Calculations on BiAs (R3m) with r²SCAN+rVV10 yield a modulus of the arsenic nuclear quadrupole coupling e²Qq/h of 20.2 MHz and a highest zero-field quadrupole resonance frequency of the As nuclei of 10.1 MHz.

Calculations on AlTa3S6 (P6_3/mcm) with r²SCAN yield a modulus of the sulfur nuclear quadrupole coupling e²Qq/h of 7.16 MHz and a highest zero-field quadrupole resonance frequency of the S nuclei of 3.61 MHz.

With r²SCAN+rVV10, we obtain for Ba2TiAs3 (Cmcm) a modulus of the titanium nuclear quadrupole coupling e²Qq/h of 15.7 MHz and a highest zero-field quadrupole resonance frequency of the Ti nuclei of 3.36 MHz.

Calculations on ZrNiB4 (Pbam) with r²SCAN yield a modulus of the nickel nuclear quadrupole coupling e²Qq/h of 13.5 MHz and a highest zero-field quadrupole resonance frequency of the Ni nuclei of 6.80 MHz.

With r²SCAN, we obtain for LiBi(BO3)2 (R-3) a modulus of the bismuth nuclear quadrupole coupling e²Qq/h of 22.0 MHz, a highest zero-field quadrupole resonance frequency of the Bi nuclei of 3.67 MHz, an EFG Vzz (B) of 3.15 ×10²¹ V/m², an EFG asymmetry parameter η at the B site of 0.00, a modulus of the boron nuclear quadrupole coupling e²Qq/h of 3.09 MHz and a highest zero-field quadrupole resonance frequency of the B nuclei of 1.54 MHz.

With r²SCAN+U, we obtain for Cs2UIBr5 (I4mm) a modulus of the iodine nuclear quadrupole coupling e²Qq/h of 169 MHz and a highest zero-field quadrupole resonance frequency of the I nuclei of 50.7 MHz.

Calculations on RbK2Hg2Br7 (I4/mmm) with r²SCAN+rVV10 yield a modulus of the potassium nuclear quadrupole coupling e²Qq/h of 1.04 MHz and a highest zero-field quadrupole resonance frequency of the K nuclei of 0.519 MHz.

With r²SCAN, we obtain for TiTaNi (Fmmm) a modulus of the tantalum nuclear quadrupole coupling e²Qq/h of 1291 MHz, a highest zero-field quadrupole resonance frequency of the Ta nuclei of 259 MHz, an EFG Vzz (Ni) of -2.90 ×10²¹ V/m², an EFG asymmetry parameter η at the Ni site of 0.30, a modulus of the nickel nuclear quadrupole coupling e²Qq/h of 11.3 MHz and a highest zero-field quadrupole resonance frequency of the Ni nuclei of 5.76 MHz.

Calculations on NaLiTlBr3 (P2_1/m) with r²SCAN+rVV10 yield a modulus of the lithium nuclear quadrupole coupling e²Qq/h of 0.035 MHz, a highest zero-field quadrupole resonance frequency of the Li nuclei of 0.018 MHz, an EFG Vzz (Tl) of 5.76 ×10²¹ V/m² and an EFG asymmetry parameter η at the Tl site of 0.43.

With r²SCAN, we obtain for LiGdYbS3 (C2/m) a modulus of the gadolinium nuclear quadrupole coupling e²Qq/h of 41.1 MHz and a highest zero-field quadrupole resonance frequency of the Gd nuclei of 22.2 MHz.

Calculations on CaNi2In9 (P6/mmm) with r²SCAN yield a modulus of the nickel nuclear quadrupole coupling e²Qq/h of 3.96 MHz and a highest zero-field quadrupole resonance frequency of the Ni nuclei of 1.98 MHz.

With r²SCAN, we obtain for Mg2Ir3Zn (P6_3/mmc) a modulus of the zinc nuclear quadrupole coupling e²Qq/h of 26.3 MHz and a highest zero-field quadrupole resonance frequency of the Zn nuclei of 7.88 MHz.

Calculations on Hf3NiRh2Ga3 (P-62m) with r²SCAN yield a modulus of the nickel nuclear quadrupole coupling e²Qq/h of 17.6 MHz, a highest zero-field quadrupole resonance frequency of the Ni nuclei of 8.78 MHz, an EFG Vzz (Rh) of 16.6 ×10²¹ V/m², an EFG asymmetry parameter η at the Rh site of 0.00, an EFG Vzz (Ga) of 4.64 ×10²¹ V/m² and an EFG asymmetry parameter η at the Ga site of 0.81.

Calculations on Sc3Mg2Al (P4/mmm) with r²SCAN yield a modulus of the aluminum nuclear quadrupole coupling e²Qq/h of 3.64 MHz and a highest zero-field quadrupole resonance frequency of the Al nuclei of 1.09 MHz.

With r²SCAN, we obtain for CaMgGa3 (I-4m2) a modulus of the magnesium nuclear quadrupole coupling e²Qq/h of 6.15 MHz and a highest zero-field quadrupole resonance frequency of the Mg nuclei of 1.84 MHz.

Calculations on HfV2Ni9 (P4/mmm) with r²SCAN yield a modulus of the vanadium nuclear quadrupole coupling e²Qq/h of 0.340 MHz and a highest zero-field quadrupole resonance frequency of the V nuclei of 0.073 MHz.

With r²SCAN, we obtain for TbTi2Ga4 (I4/mmm) a modulus of the gallium nuclear quadrupole coupling e²Qq/h of 26.3 MHz and a highest zero-field quadrupole resonance frequency of the Ga nuclei of 13.5 MHz.

Calculations on Hf2BN (Cmcm) with r²SCAN yield a modulus of the nitrogen nuclear quadrupole coupling e²Qq/h of 0.798 MHz and a highest zero-field quadrupole resonance frequency of the N nuclei of 0.664 MHz.

With r²SCAN, we obtain for NaLiTl2F8 (P2/m) a modulus of the lithium nuclear quadrupole coupling e²Qq/h of 0.194 MHz, a highest zero-field quadrupole resonance frequency of the Li nuclei of 0.098 MHz, an EFG Vzz (Tl) of 4.95 ×10²¹ V/m² and an EFG asymmetry parameter η at the Tl site of 0.29.

Calculations on BaCaMnTe3 (Cmcm) with r²SCAN+rVV10 yield a modulus of the calcium nuclear quadrupole coupling e²Qq/h of 0.161 MHz, a highest zero-field quadrupole resonance frequency of the Ca nuclei of 0.034 MHz, an EFG Vzz (Mn) of -2.09 ×10²¹ V/m², an EFG asymmetry parameter η at the Mn site of 0.60, a modulus of the manganese nuclear quadrupole coupling e²Qq/h of 16.7 MHz and a highest zero-field quadrupole resonance frequency of the Mn nuclei of 4.72 MHz.

Calculations on Rb3Sc(OH)6 (R-3c) with r²SCAN yield a modulus of the scandium nuclear quadrupole coupling e²Qq/h of 4.16 MHz, a highest zero-field quadrupole resonance frequency of the Sc nuclei of 0.892 MHz, an EFG Vzz (O) of 14.0 ×10²¹ V/m², an EFG asymmetry parameter η at the O site of 0.02, a modulus of the oxygen nuclear quadrupole coupling e²Qq/h of 8.67 MHz and a highest zero-field quadrupole resonance frequency of the O nuclei of 2.60 MHz.

With r²SCAN+rVV10, we obtain for NbVS4 (Cmm2) a modulus of the vanadium nuclear quadrupole coupling e²Qq/h of 6.10 MHz and a highest zero-field quadrupole resonance frequency of the V nuclei of 1.26 MHz.

With r²SCAN, we obtain for Ba2MgZn4Ge3 (P-4m2) a modulus of the magnesium nuclear quadrupole coupling e²Qq/h of 8.24 MHz and a highest zero-field quadrupole resonance frequency of the Mg nuclei of 2.47 MHz.

With r²SCAN, we obtain for MnRuRh4 (P4/mmm) a modulus of the ruthenium nuclear quadrupole coupling e²Qq/h of 13.4 MHz and a highest zero-field quadrupole resonance frequency of the Ru nuclei of 4.03 MHz.